First-principles data

r2SCAN gives monoclinic Ti6TaIn3 in P21/m a magnetic moment at the Ta site of -0.08 μB.
r2SCAN predicts that orthorhombic Mg2CoIn in Cmcm has a magnetic moment at the Mg site of -0.03 μB and a magnetic moment at the Co site of 1.59 μB.
r²SCAN+rVV10 predicts that rhombohedral Ba2Pt2Al in R-3m has a magnetic moment at the Ba site of 0.04 μB.
r²SCAN+rVV10 gives trigonal CdInPuCl6 in P-31c a magnetic moment at the Pu site of 4.71 μB.